First-principles data

SrRuIrO6 in P312; rev-vdW-DF2; largest spin moment on one atom: 0.818 μB
RuScCa2O6 in Fm-3m, No. 225; rMS-RPBEl (remark: not the ground state); largest spin moment on one atom: 2.006 μB